Calculated properties

According to r²SCAN, O17 V2 W4 (No. 12) has a density of 5.60 g/cm³, an energy above competing phases of 147 meV/atom and a cohesive energy of 6.11 eV/atom.
At the r²SCAN level, Al4 Hg1 (No. 166) shows a density of 5.75 g/cm³, an energy above competing phases of 90 meV/atom, a cohesive energy of 2.88 eV/atom and a states at Fermi level of 0.37 per eV per atom.
At the r²SCAN level, Ti2WSi6 (C222) shows a density of 6.04 g/cm³, an energy above competing phases of 4 meV/atom, a cohesive energy of 5.50 eV/atom and a states at Fermi level of 0.25 per eV per atom.
At the r²SCAN+rVV10 level, As1 Cu1 F5 (No. 4) shows a density of 4.10 g/cm³, an energy above competing phases of 16 meV/atom and a cohesive energy of 3.75 eV/atom.
At the r²SCAN+rVV10 level, Al2BiP (I-42d) shows a density of 4.81 g/cm³, an energy above competing phases of 66 meV/atom and a cohesive energy of 3.69 eV/atom.
At the r²SCAN level, Li4 O1 (No. 164) shows a density of 1.08 g/cm³, an energy above competing phases of 13 meV/atom, a cohesive energy of 3.01 eV/atom and a states at Fermi level of 0.19 per eV per atom.
According to r²SCAN+rVV10, a-Ga–Ge–Se (14 at.% Ga, 18 at.% Ge and 68 at.% Se) (remark: a learned potential made the glass) has a density of 4.283 g/cm³, a Young's modulus of 17.450 GPa, a mean coordination of 2.757, a mean bond length of 2.390 Å and a formation energy of -0.301 eV/atom.
According to r²SCAN+U, ZnMn2O4 (I41/amd) has a density of 5.24 g/cm³ and an energy above competing phases of -14 meV/atom. Measurements on ZnMn2O4 (I41/amd) find a density of 5.2 g/cm³ (hetaerolite).
According to r²SCAN+rVV10, amorphous Si53Ca47 oxide (remark: a learned potential made the glass) has a density of 2.794 g/cm³, a Young's modulus of 70.936 GPa, a mean coordination of the cations of 5.025, a mean bond length of 2.064 Å and a formation energy of -3.197 eV/atom.
According to r²SCAN+rVV10, Bi8 Cd4 Sr9 Te1 (No. 55) has a density of 6.66 g/cm³, an energy above competing phases of 19 meV/atom and a cohesive energy of 3.05 eV/atom.
At the r²SCAN level, C1 Ca10 O27 P6 (No. 1) shows a density of 3.16 g/cm³, an energy above competing phases of -10 meV/atom and a cohesive energy of 5.92 eV/atom. Measurements on C1 Ca10 O27 P6 (apatite) find a density of 3.16 g/cm³ (X-ray density, from lattice parameters).
At the r²SCAN level, Au2 Cu1 Ta1 Te4 (No. 144) shows a density of 8.12 g/cm³, an energy above competing phases of -1 meV/atom and a cohesive energy of 3.75 eV/atom.
At the r²SCAN+rVV10 level, aurous oxide in the cuprite structure (without spin polarization) shows a density of 13.10 g/cm³ and a cohesive energy of 3.41 eV/atom.
At the r²SCAN level, Al1 Ti2 W1 (No. 123) shows a density of 7.90 g/cm³, an energy above competing phases of -18 meV/atom, a cohesive energy of 5.53 eV/atom and a states at Fermi level of 0.53 per eV per atom.
At the r²SCAN level, Al2WCN2 (R3m) shows a density of 7.37 g/cm³, an energy above competing phases of 228 meV/atom, a cohesive energy of 6.31 eV/atom and a states at Fermi level of 0.20 per eV per atom.
According to r²SCAN+rVV10, As3 Sc1 Se6 (No. 146) has a density of 4.21 g/cm³, an energy above competing phases of 80 meV/atom and a cohesive energy of 3.48 eV/atom.
According to r²SCAN+rVV10, amorphous silicon phosphorus oxide (P/(Si+P) = 0.08) (remark: a learned potential made the glass) has a density of 2.212 g/cm³, a Young's modulus of 59.764 GPa, a mean coordination of the cations of 3.985, a mean bond length of 1.614 Å and a formation energy of -2.895 eV/atom.
According to r²SCAN, Na2SrGeSb2(PO4)6 (C2/c) has a density of 3.70 g/cm³, an energy above competing phases of 4 meV/atom and a cohesive energy of 5.09 eV/atom.
According to r²SCAN+rVV10, amorphous As25Se29Te27S19 (remark: a learned potential made the glass) has a density of 4.532 g/cm³, a Young's modulus of 16.873 GPa, a mean coordination of 2.327, a mean bond length of 2.482 Å and a formation energy of 0.022 eV/atom.
At the r²SCAN+rVV10 level, As1 K1 Te2 Y2 (No. 164) shows a density of 4.90 g/cm³, an energy above competing phases of 32 meV/atom and a cohesive energy of 4.64 eV/atom.
According to r²SCAN, C2 N1 Zr3 (No. 71) has a density of 6.77 g/cm³, a cohesive energy of 7.55 eV/atom and a states at Fermi level of 0.198 per eV per atom.
At the GGA-PBEsol level, ordered Mg0.5Cd0.5S (No. 156) shows a density of 3.519 g/cm³, a mean distance to the nearest neighbour of 2.470 Å, a lattice constant a of 4.078 Å, a lattice constant c of 6.581 Å and a mean distance from the Cd site to its 4 nearest neighbours of 2.518 Å.
According to r²SCAN+rVV10, a-Ge–Te–Se (48 at.% Ge, 34 at.% Te and 18 at.% Se) (remark: a learned potential made the glass) has a density of 5.243 g/cm³, a Young's modulus of 27.570 GPa, a mean coordination of 2.933, a mean bond length of 2.631 Å and a formation energy of -0.004 eV/atom.
At the r²SCAN+rVV10 level, Cr(NH3)4O(OH)·2H2O (No. 8) shows a density of 1.59 g/cm³, an energy above competing phases of 49 meV/atom and a cohesive energy of 3.58 eV/atom.